DFT results

compound, lab value, theory, computed band gap [eV]
B1 CsH, band gap 4.4 eV (at zero pressure), PBEsol, 2.05